{"formula": "ZrV2S2Se4", "sg": "C2", "xc": "r²SCAN+rVV10", "remark": "without LO-TO splitting", "top optical phonon [cm-1]": 339}
{"formula": "NiCu2Zn", "sg": "P4/mmm", "xc": "r²SCAN", "resistivity times mean free path along worst axis [×10⁻¹⁶ Ω m²]": 18.5}
{"formula": "AgGa4P3Se2", "sg": "R-3m", "xc": "r²SCAN+rVV10", "energy of formation [eV/atom]": -0.24}
{"formula": "Cu2MgSiTe3S", "sg": "Cm", "case": "P_Si", "xc": "r²SCAN+rVV10 with HSE06 band edges", "zero phonon line (electron capture at charge +1) [eV]": 0.93, "relaxation energy (electron capture at charge +1) [eV]": 0.19, "mean phonon energy (electron capture at charge +1) [meV]": 24, "lower bound on the Huang Rhys factor (electron capture at charge +1)": 7.7, "classical barrier to nonradiative capture (electron capture at charge +1) [eV]": 0.73, "emission peak if radiative (electron capture at charge +1) [eV]": 0.74}